Simulation summary

r²SCAN+rVV10 gives Na2CePaSe4 (No. 10) a magnetisation of 0.16 T and a spin polarisation at Fermi level of 96 %.

r2SCAN gives NiRh6Cu (No. 12) a magnetisation of 0.23 T and a spin polarisation at Fermi level of -25 %.

r²SCAN+rVV10 gives Rb2NpPuSe4 (P2/m) a magnetisation of 0.41 T.

r²SCAN+U+rVV10 gives RbCdFe2Cl8 (C2/m) a magnetisation of 0.31 T and a spin polarisation at Fermi level of -100 %.

r2SCAN gives Y3Sc3CoIn2 (P-62m) a magnetisation of 0.11 T and a spin polarisation at Fermi level of 55 %.

r2SCAN predicts that Ni2MnAl (Fm-3m) has a magnetisation of 1.16 T and a spin polarisation at Fermi level of -56 %.

r²SCAN+rVV10 gives Ba2USe2S2 (I4/mmm) a magnetisation of 0.10 T and a spin polarisation at Fermi level of 100 %.

r²SCAN+U+rVV10 gives Tl2VBr4 (No. 55) a magnetisation of 0.17 T.